Calculated properties

LaMg$_2$O$_6$Ta [R3, No. 146]
functional: GGA-PBEsol
conventional cell volume (hexagonal axes, 30 atoms): 357.9 Å³
volume per atom: 11.93 Å³

MoNRu [I$\bar{4}$m2, No. 119]
functional: MACE-MPA-0 (machine-learned potential)
conventional cell volume: 140.4 Å³
number of formula units Z: 4

La$_3$RhZn$_2$ [P4/mmm, No. 123]
functional: HISS+SOC
conventional cell volume: 154.3 Å³
number of formula units Z: 1
volume per atom: 25.72 Å³

Ti3PtS4Se2Te2 [P1]
functional: BEEF-vdW
conventional cell volume: 287.4 Å³
number of formula units Z: 1

Ge$_2$HfSbTeTi [P4/nmm, No. 129]
functional: r2SCAN+rVV10
conventional cell volume: 238.2 Å³
number of formula units Z: 2
volume per atom: 19.85 Å³

cubic calcium titanium oxide [Pm$\bar{3}$m, No. 221]
functional: rigid-ion Morse (force field)
conventional cell volume: 56.97 Å³
number of formula units Z: 1
volume per atom: 11.39 Å³

CeTiF7 [P21]
functional: r2SCAN+U
conventional cell volume: 280.1 Å³
number of formula units Z: 2

Ir$_4$Sn$_3$Y$_2$Zn [P$\bar{4}$m2, No. 115]
functional: r²SCAN
conventional cell volume: 201.9 Å³
number of atoms in the cell: 10

Hf$_3$N$_6$Ta$_2$W [P3m1, No. 156]
functional: SevenNet-l3i5 (machine-learned potential)
conventional cell volume (12 atoms): 133.7 Å³

B$_2$NP [P$\bar{4}$m2, No. 115]
functional: GGA-PBEsol
conventional cell volume: 34.43 Å³
number of formula units Z: 1

CdHgSSe [R3m, No. 160]
functional: r²SCAN
conventional cell volume (hexagonal axes): 330.2 Å³
number of formula units Z: 3
volume per atom: 27.51 Å³

BaSbAs [P21/m]
functional: mBEEF
conventional cell volume (6 atoms): 196.8 Å³

ordered LiBr$_{0.75}$Cl$_{0.25}$ [Pm$\bar{3}$m, No. 221]
functional: GGA-PBE
conventional cell volume: 160.1 Å³
number of atoms in the cell: 8

F$_4$Fe$_2$O [P2/m, No. 10]
functional: r2SCAN+U
conventional cell volume (Z = 2): 187.7 Å³
volume per atom: 13.41 Å³

Cs2KRbPt2C4 [Cm]
functional: HSE
conventional cell volume (20 atoms): 554.0 Å³

Ga$_4$Mg$_3$Rh$_2$ [C2/m, No. 12]
functional: r²SCAN
conventional cell volume (Z = 2): 294.8 Å³
volume per atom: 16.38 Å³